Task: estimate the DFT (r2SCAN) result for K2Na2LiReO6 in C2/m.
Answer: quadrupole coupling size (Na) 3.12 MHz, highest NQR line (Na) 1.74 MHz, field gradient Vzz (Li) 0.33 ×10²¹ V/m², field gradient's asymmetry (Li) 0.34, quadrupole coupling size (Li) 0.320 MHz and highest NQR line (Li) 0.163 MHz

Task: estimate the DFT (r2SCAN) result for the Ti-Ni-Ir compound TiNiIr2 in P4/mmm.
Answer: quadrupole coupling size (Ni) 5.37 MHz and highest NQR line (Ni) 2.69 MHz

Task: estimate the DFT (r2SCAN) result for PuRu3B2 (plutonium ruthenium boride) in P6/mmm.
Answer: quadrupole coupling size (B) 0.068 MHz and highest NQR line (B) 0.034 MHz

Task: estimate the DFT (r2SCAN) result for Sr(BF4)3 in P6_3/m.
Answer: quadrupole coupling size (B) 0.247 MHz and highest NQR line (B) 0.130 MHz

Q: What does r²SCAN+rVV10 give for Ba2MnHfSe5 (barium manganese hafnium selenide) in Cmc2_1?
A: The quadrupole coupling size (Hf) is 1567 MHz and the highest NQR line (Hf) is 330 MHz.

Task: estimate the DFT (r2SCAN) result for Ti2AlN in P63/mmc.
Answer: quadrupole coupling size (Al) 14.4 MHz, highest NQR line (Al) 4.31 MHz, field gradient Vzz (N) 0.22 ×10²¹ V/m², field gradient's asymmetry (N) 0.00, quadrupole coupling size (N) 0.108 MHz and highest NQR line (N) 0.081 MHz

Task: estimate the DFT (r2SCAN) result for SrNiAlSi2 (strontium nickel aluminum silicide) in I-4m2.
Answer: quadrupole coupling size (Ni) 1.60 MHz, highest NQR line (Ni) 0.798 MHz, field gradient Vzz (Al) -1.14 ×10²¹ V/m², field gradient's asymmetry (Al) 0.00, quadrupole coupling size (Al) 4.06 MHz and highest NQR line (Al) 1.22 MHz

Q: What does DFT (r2SCAN) give for Sc2InN (scandium indium nitride) in R-3m?
A: The quadrupole coupling size (In) is 538 MHz, the highest NQR line (In) is 89.6 MHz, the field gradient Vzz (N) is 0.22 ×10²¹ V/m², the field gradient's asymmetry (N) is 0.00, the quadrupole coupling size (N) is 0.110 MHz and the highest NQR line (N) is 0.083 MHz.

Task: estimate the DFT (r2SCAN) result for HfZrAuN (hafnium zirconium gold nitride) in Cmcm.
Answer: quadrupole coupling size (Zr) 18.0 MHz, highest NQR line (Zr) 4.99 MHz, field gradient Vzz (N) 0.39 ×10²¹ V/m², field gradient's asymmetry (N) 0.08, quadrupole coupling size (N) 0.195 MHz and highest NQR line (N) 0.150 MHz

Q: What does DFT (r2SCAN) give for SrZnPoO5 in C2/c?
A: The quadrupole coupling size (Zn) is 8.47 MHz, the highest NQR line (Zn) is 2.52 MHz, the field gradient Vzz (Po) is 27.1 ×10²¹ V/m² and the field gradient's asymmetry (Po) is 0.40.

Q: What does DFT (r2SCAN) give for Sc6GeSb2Se3 in C2/m?
A: The quadrupole coupling size (Sb) is 9.43 MHz and the highest NQR line (Sb) is 2.83 MHz.

Task: estimate the DFT (r2SCAN) result for Zr2Ni9Ge (zirconium nickel germanide) in P4/mmm.
Answer: quadrupole coupling size (Ge) 1.13 MHz and highest NQR line (Ge) 0.188 MHz

Task: estimate the DFT (r2SCAN) result for Rb2CuCl2F4 in I4/mmm.
Answer: quadrupole coupling size (Cu) 6.72 MHz, highest NQR line (Cu) 3.36 MHz, field gradient Vzz (Cl) 52.6 ×10²¹ V/m², field gradient's asymmetry (Cl) 0.00, quadrupole coupling size (Cl) 104 MHz and highest NQR line (Cl) 52.0 MHz

Task: estimate the DFT (r2SCAN) result for the La-Cu-Zn-Ga compound La2Cu4Zn3Ga in P-4m2.
Answer: quadrupole coupling size (Ga) 9.13 MHz and highest NQR line (Ga) 4.57 MHz

Task: estimate the DFT (r2SCAN) result for KNO2 in P21/c.
Answer: quadrupole coupling size (N) 5.93 MHz and highest NQR line (N) 4.94 MHz

Task: estimate the r²SCAN+rVV10 result for Rb2KPaI8 (rubidium potassium protactinium iodide) in P-1.
Answer: quadrupole coupling size (K) 4.89 MHz, highest NQR line (K) 2.48 MHz, field gradient Vzz (Pa) 8.67 ×10²¹ V/m² and field gradient's asymmetry (Pa) 0.52

Q: What does r²SCAN+rVV10 give for CsTiPS5 in P-1?
A: The quadrupole coupling size (Ti) is 13.7 MHz, the highest NQR line (Ti) is 2.80 MHz, the field gradient Vzz (P) is -2.58 ×10²¹ V/m² and the field gradient's asymmetry (P) is 0.56.

Q: What does DFT (r2SCAN) give for SrCuSbOSe2 in P2_1/m?
A: The quadrupole coupling size (Cu) is 8.12 MHz, the highest NQR line (Cu) is 4.41 MHz, the field gradient Vzz (Sb) is -25.5 ×10²¹ V/m², the field gradient's asymmetry (Sb) is 0.17, the quadrupole coupling size (Sb) is 335 MHz and the highest NQR line (Sb) is 100 MHz.

Task: estimate the DFT (r2SCAN) result for Ba2ZnO2F2 in I4/mmm.
Answer: quadrupole coupling size (Zn) 46.5 MHz, highest NQR line (Zn) 14.0 MHz, field gradient Vzz (O) 6.10 ×10²¹ V/m², field gradient's asymmetry (O) 0.63, quadrupole coupling size (O) 3.77 MHz and highest NQR line (O) 1.06 MHz

Task: estimate the DFT (r2SCAN) result for the Ba-Mg-Zn compound BaMgZn in P2_1/c.
Answer: quadrupole coupling size (Mg) 6.43 MHz, highest NQR line (Mg) 1.73 MHz, field gradient Vzz (Zn) 2.03 ×10²¹ V/m², field gradient's asymmetry (Zn) 0.75, quadrupole coupling size (Zn) 5.98 MHz and highest NQR line (Zn) 1.65 MHz

Q: What does DFT (r2SCAN) give for the Mg-Cu-Ga compound Mg4CuGa in C2/c?
A: The quadrupole coupling size (Ga) is 14.6 MHz and the highest NQR line (Ga) is 7.34 MHz.

Q: What does r²SCAN+rVV10 give for Cs2Ca2NpS6 (cesium calcium neptunium sulfide) in C2/m?
A: The quadrupole coupling size (Ca) is 1.06 MHz and the highest NQR line (Ca) is 0.226 MHz.

Task: estimate the DFT (r2SCAN) result for MgNi5As2 (magnesium nickel arsenide) in Immm.
Answer: quadrupole coupling size (As) 49.6 MHz and highest NQR line (As) 28.3 MHz

Q: What does DFT (r2SCAN) give for MoCr2B4 (molybdenum chromium boride) in Immm?
A: The quadrupole coupling size (Cr) is 7.37 MHz and the highest NQR line (Cr) is 3.69 MHz.